Computed values

At the r²SCAN level, Mn2O3 [Ia-3] (remark: the magnetic order is undecided) shows a magnetic moment of 8.0 μB/formula unit.
According to r²SCAN+rVV10, SnZnMgSe4 [I-4] has a net magnetic moment of 0.00 μB/formula unit.
At the BEEF-vdW level, InFe6Si [R-3m] (remark: another spin order may be lower) shows a total spin moment of 11.53 μB per formula unit.
At the HSE06 level, Sr16Ge15NbO48 [Fm-3m] shows a magnetic moment of 0.00 μB/formula unit.